Computed values

| Formula | Symmetry | Case | Theory | Remark | Result | experiment |
|---|---|---|---|---|---|---|
| HCl | Pnma | at 3 GPa | HSE06+BSE | - | ground-state direct-exciton binding energy 1.350 eV; index of refraction n at a wavelength of 589 nm accounting for electron-hole attraction 1.847 | - |
| Cs2MgBr2Cl2 | I4/mmm | - | HSE06+BSE | - | ground-state direct-exciton binding energy 0.732 eV; E_X (lowest bright state) 4.824 eV; index of refraction n at a wavelength of 589 nm accounting for electron-hole attraction 1.838 | - |
| KClF6 | R-3m | (11-20) plane strained biaxially by +1.6% | HSE06+BSE | - | ground-state direct-exciton binding energy 2.836 eV; E_X (lowest bright state) 2.446 eV | - |
| monoclinic fergusonite LuNbO4 | - | +1% uniaxial strain parallel to [010] | HSE06+BSE | doubtful | ground-state direct-exciton binding energy 0.830 eV; index of refraction n at a wavelength of 589 nm accounting for electron-hole attraction 2.235 | - |
| alpha-NaAlO2 | R-3m | - | HSE06+BSE | - | ground-state direct-exciton binding energy 0.695 eV; E_X (lowest bright state) 6.233 eV; absorption edge at α = 10 μm⁻¹ 6.040 eV; spectral reflectance at 589 nm 7.011 %; 589 nm refractive index 1.720 | NaAlO2 (Pna21): refractive index = 1.566 (at 589 nm) |
| BSe | Fmm2 | - | HSE06+BSE | - | ground-state direct-exciton binding energy 0.261 eV; E_X (lowest bright state) 3.631 eV; index of refraction n at a wavelength of 589 nm accounting for electron-hole attraction 2.795 | - |
| Cs2MgC2O6 | R-3m | - | HSE06+BSE | - | ground-state direct-exciton binding energy 2.082 eV; index of refraction n at a wavelength of 589 nm accounting for electron-hole attraction 1.710 | - |
| C2F4S2 | P2_1/c | - | G0W0+BSE | - | ground-state direct-exciton binding energy 2.646 eV; E_X (lowest bright state) 4.976 eV; index of refraction n at a wavelength of 589 nm accounting for electron-hole attraction 1.690 | - |
| Na2CaGeCl6 | R3 | - | HSE06+BSE | - | ground-state direct-exciton binding energy 0.881 eV; E_X (lowest bright state) 4.241 eV; index of refraction n at a wavelength of 589 nm accounting for electron-hole attraction 2.006 | - |
| Cs2Cd2BrCl5 | Cm | - | G0W0+BSE | - | ground-state direct-exciton binding energy 0.815 eV; E_X (lowest bright state) 4.895 eV; index of refraction n at a wavelength of 589 nm accounting for electron-hole attraction 1.799 | - |
| CdSiF6 | R-3 | (10-10) plane strained biaxially by +1% | HSE06+BSE | - | ground-state direct-exciton binding energy 1.642 eV; E_X (lowest bright state) 6.279 eV; index of refraction n at a wavelength of 589 nm accounting for electron-hole attraction 1.462 | - |
| Cs2HfF4Br2 | C2/m | (001) plane strained biaxially by +3% | HSE06+BSE | - | ground-state direct-exciton binding energy 1.979 eV; E_X (lowest bright state) 4.609 eV; index of refraction n at a wavelength of 589 nm accounting for electron-hole attraction 1.706 | - |
| SnSi5N8 | Pm | - | HSE06+BSE | - | ground-state direct-exciton binding energy 0.529 eV; E_X (lowest bright state) 4.189 eV; index of refraction n at a wavelength of 589 nm accounting for electron-hole attraction 2.137 | - |
| BaHBrCl | Pm | +1% biaxial strain in the (001) plane, other dimensions held | HSE06+BSE | - | ground-state direct-exciton binding energy 0.726 eV; index of refraction n at a wavelength of 589 nm accounting for electron-hole attraction 1.932 | - |
| scheelite-type SrMoO4 | I4_1/a | (001)-plane biaxial strain: +1.5%, cell clamped out of plane | HSE06+BSE | - | ground-state direct-exciton binding energy 1.819 eV; E_X (lowest bright state) 3.796 eV; index of refraction n at a wavelength of 589 nm accounting for electron-hole attraction 2.005 | unstrained SrMoO4 (I41/a): refractive index = 1.91 (at 589 nm) |
| Rb4HCl3 | Cmmm | P = 8 GPa | HSE06+BSE | - | ground-state direct-exciton binding energy 1.110 eV; E_X (lowest bright state) 4.269 eV; index of refraction n at a wavelength of 589 nm accounting for electron-hole attraction 1.837 | - |